{"compound": "manganese gallium boride (MnGaB)", "space_group": "#65", "method": "MACE-MPA-0 (machine-learned potential)", "unit cell volume (12 atoms) [Å³]": 132.5, "volume per atom [Å³]": 11.04}
{"compound": "sodium ruthenium iridium oxide (NaRuIrO6)", "space_group": "#149", "method": "r²SCAN+rVV10", "unit cell volume [Å³]": 111.3, "number of formula units Z": 1, "volume per atom [Å³]": 12.37}
{"compound": "In4GaPSb4", "space_group": "Imm2", "method": "SevenNet-0 (machine-learned potential)", "unit cell volume [Å³]": 660.9, "number of atoms in the cell": 20, "volume per atom [Å³]": 33.04}
{"compound": "Al3CuNi2 intermetallic", "space_group": "#74", "method": "HISS", "unit cell volume [Å³]": 336.2, "number of formula units Z": 4, "volume per atom [Å³]": 14.01}
{"compound": "fcc ruthenium", "method": "LDA", "unit cell volume [Å³]": 52.35, "number of atoms in the cell": 4}
{"compound": "cadmium magnesium sulfide (Cd3MgS4)", "space_group": "#65", "method": "PET-OMat-S (machine-learned potential)", "unit cell volume [Å³]": 322.6, "number of formula units Z": 2, "volume per atom [Å³]": 20.17}
{"compound": "HgZn5STe5", "space_group": "#156", "method": "PET-MAD-S 1.6 (machine-learned potential)", "unit cell volume (Z = 1) [Å³]": 336.9, "volume per atom [Å³]": 28.08}
{"compound": "titanium tantalum vanadium carbide (Ti2TaVC4)", "space_group": "#10", "method": "r2SCAN", "unit cell volume (8 atoms) [Å³]": 80.88}
{"compound": "gadolinium molybdenum oxide (Gd3MoO7)", "space_group": "#62", "method": "r²SCAN+U", "unit cell volume (44 atoms) [Å³]": 594.9}
{"compound": "RbVBr3", "space_group": "C2221", "method": "r²SCAN+rVV10", "unit cell volume [Å³]": 1163, "number of atoms in the cell": 40}
{"compound": "thortveitite-type scandium pyrogermanate", "space_group": "#12", "method": "r2SCAN", "unit cell volume (Z = 2) [Å³]": 275.2}
{"compound": "Hg3SiO5", "space_group": "P-1", "method": "r²SCAN+rVV10", "unit cell volume [Å³]": 279.9, "number of formula units Z": 2, "volume per atom [Å³]": 15.55}
{"compound": "ruthenium dioxide (RuO2)", "space_group": "#136", "method": "r²SCANh", "unit cell volume (Z = 2) [Å³]": 62.88}
{"compound": "β-Sn3N4", "space_group": "P63/m", "method": "MACE-MPA-0+D3(BJ) (machine-learned potential)", "unit cell volume [Å³]": 235.0, "number of formula units Z": 2}
{"compound": "inverse Heusler Fe2CoGa", "method": "r2SCAN", "unit cell volume [Å³]": 187.6, "number of formula units Z": 4}
{"compound": "matlockite-type barium fluoroiodide", "space_group": "#129", "method": "HSE06", "unit cell volume (6 atoms) [Å³]": 178.6, "volume per atom [Å³]": 29.77}
{"compound": "kutnahorite (CaMn(CO3)2)", "method": "r2SCAN", "unit cell volume (hexagonal axes, Z = 3) [Å³]": 335.7}
{"compound": "lanthanum zirconium sulfide (LaZr2S4)", "space_group": "#10", "method": "r2SCAN", "unit cell volume [Å³]": 160.2, "number of formula units Z": 1, "volume per atom [Å³]": 22.89}
{"compound": "zinc tantalum niobium oxide (ZnTaNbO6)", "space_group": "#60", "method": "HSE06", "unit cell volume [Å³]": 408.2, "number of atoms in the cell": 36}
{"compound": "MgGa2Al2", "space_group": "I4/mmm", "method": "PET-OMat-S (machine-learned potential)", "unit cell volume (Z = 2) [Å³]": 193.0}
{"compound": "Co16Si15Bi", "space_group": "#225", "method": "r2SCAN", "unit cell volume (Z = 4) [Å³]": 1418}
{"compound": "lithium strontium copper phosphide (LiSr2CuP2)", "space_group": "#187", "method": "r2SCAN", "unit cell volume [Å³]": 128.0, "number of formula units Z": 1}
{"compound": "InAl5N6", "space_group": "R3", "method": "PET-MAD-S 1.6+D3(BJ) (machine-learned potential)", "unit cell volume (hexagonal axes, Z = 3) [Å³]": 398.7, "volume per atom [Å³]": 11.08}
{"compound": "hafnium oxide (HfO2)", "space_group": "#141", "method": "PBEsol", "unit cell volume [Å³]": 356.6, "number of atoms in the cell": 12, "volume per atom [Å³]": 29.72}